compound & symmetry & case & method & remark & result \\
\hline
Ba2 Cr1 N3 & #2 & at T = 300 K & r2SCAN & - & lattice heat conductivity 3.0 W/(m K); κ$_L$ (isotopically pure) 3.0 W/(m K); lattice thermal conductivity including grain-boundary scattering (100 nm grains) 2.0 W/(m K); thermal diffusivity of the lattice 1.6 mm²/s; ρc_v 1.83 MJ/(m³ K); heat-capacity-weighted anharmonic phonon linewidth as a percentage of frequency 2.1 \\
ordered Ga$_{0.5}$Al$_{0.5}$O & #166 & at T = 300 K & r2SCAN & These force constants put the top of the spectrum at 736 cm⁻¹, where frozen waves give 822, so the fit is doubtful & lattice heat conductivity 38 W/(m K); κ$_L$ (isotopically pure) 38 W/(m K); lattice thermal conductivity including grain-boundary scattering (100 nm grains) 23 W/(m K); thermal diffusivity of the lattice 13 mm²/s; ρc_v 2.88 MJ/(m³ K); heat-capacity-weighted anharmonic phonon linewidth as a percentage of frequency 1.1 \\
LiMn3(HSeO3)6(SeO3)2 & R-3 & at 300 K & r²SCAN+U & - & lattice heat conductivity 1.3 W/(m K); κ$_L$ (isotopically pure) 1.3 W/(m K); lattice thermal conductivity including grain-boundary scattering (100 nm grains) 1.2 W/(m K); thermal diffusivity of the lattice 0.60 mm²/s; ρc_v 2.17 MJ/(m³ K) \\
Li1 O4 P1 V1 & #63 & at T = 300 K & r²SCAN+U & - & lattice heat conductivity 15 W/(m K); κ$_L$ (isotopically pure) 15 W/(m K); lattice thermal conductivity including grain-boundary scattering (100 nm grains) 9.7 W/(m K); thermal diffusivity of the lattice 5.6 mm²/s; ρc_v 2.73 MJ/(m³ K); heat-capacity-weighted anharmonic phonon linewidth as a percentage of frequency 2.0 \\